DFT results

PBEsol predicts that rhombohedral MnV2RuO6 (R3) (remark: another spin order may be lower) has a magnetic moment of 7.0 μB/formula unit. r²SCAN gives MnIrSn (F-43m) (remark: other calculations of this phase find no net moment) a magnetic moment of 3.93 μB/formula unit. r²SCAN+rVV10 predicts that trigonal CsCrF3 (P3_121) has a magnetic moment of 4.0 μB/formula unit. r²SCAN gives rhombohedral Tl3Er7In6O24 (R-3) (remark: 4f moments left out) a magnetic moment of 0.00 μB/formula unit. PBEsol predicts that thortveitite-type Co2P2O7 (remark: other calculations of this phase find no net moment) has a magnetic moment of 6.00 μB/formula unit. HSE06 predicts that cubic Ni4TiGeO8 (F-43m) has a magnetic moment of 0.00 μB/formula unit. r²SCAN gives ZrTi3Sb2 (P4/mmm) a magnetic moment of 0.00 μB/formula unit. r²SCAN gives tetragonal Ti2AlC (P4/nmm) a magnetic moment of 0.00 μB/formula unit. r²SCAN+rVV10 gives rhombohedral LiZnAuO2 (R3m) a magnetic moment of 0.00 μB/formula unit. r²SCAN gives tetragonal ScRe3Si8 (P4/mmm) a magnetic moment of 0.00 μB/formula unit. r²SCAN+U+rVV10 predicts that trigonal TlNiRuCl6 (P312) has a magnetic moment of 0.00 μB/formula unit. r²SCAN+rVV10 gives hexagonal RaZrSe3 (P6_3/mmc) a magnetic moment of 0.00 μB/formula unit.